{"formula": "ordered In₀.₅Al₀.₅Sb", "sg": "R3m, #160", "xc": "PET-MAD-S 1.6 (machine-learned potential)", "cell volume V (hexagonal axes) [Å³]": 385.7, "number of atoms in the cell": 12}
{"formula": "Rb", "sg": "Fm3̄m, #225", "xc": "r2SCAN meta-GGA", "unit cell volume (4 atoms) [Å³]": 381.3}
{"formula": "Ba₂Mg₂PtZn₅", "sg": "P4mm, #99", "xc": "r2SCAN meta-GGA", "volume of the conventional unit cell (Z = 1) [Å³]": 230.1, "volume per atom [Å³]": 23.01}
{"formula": "Li2Co3O5", "sg": "P-1", "xc": "r2SCAN+U", "cell volume V [Å³]": 165.8, "number of atoms in the cell": 20, "volume per atom [Å³]": 8.290}
{"formula": "Bi₂OSe₂", "sg": "C2/m, #12", "xc": "r2SCAN+D4", "unit cell volume [Å³]": 511.4, "number of formula units Z": 4, "volume per atom [Å³]": 25.57}
{"formula": "PbZrO₃", "sg": "P2₁/c, #14", "xc": "DFT (PBEsol)", "cell volume V [Å³]": 294.2, "number of atoms in the cell": 20}
{"formula": "AsS", "sg": "P6₃/mmc, #194", "xc": "rev-vdW-DF2", "unit cell volume (4 atoms) [Å³]": 75.31, "volume per atom [Å³]": 18.83}
{"formula": "In₂AsSb", "sg": "P4/nmm, #129", "xc": "PET-OMat-S (machine-learned potential)", "unit-cell volume [Å³]": 214.9, "number of formula units Z": 2}
{"formula": "Ca₂SO", "sg": "P4/mmm, #123", "xc": "revPBE+D3(BJ)", "cell volume (4 atoms) [Å³]": 73.59}
{"formula": "WCu", "sg": "P4/mmm", "xc": "SevenNet-l3i5 (machine-learned potential)", "unit cell volume [Å³]": 28.13, "number of formula units Z": 1, "volume per atom [Å³]": 14.06}
{"formula": "RuNiCuAl3", "sg": "Amm2", "xc": "DFT (PBEsol)", "unit cell volume (12 atoms) [Å³]": 155.8}
{"formula": "Mn2Co2Al7", "sg": "C2/m", "xc": "r2SCAN meta-GGA", "unit cell volume (22 atoms) [Å³]": 299.1}